{"compound": "MoFe2B4", "space_group": "#71", "method": "PET-OMat-S (machine-learned potential)", "unit cell volume (14 atoms) [Å³]": 116.1, "volume per atom [Å³]": 8.293}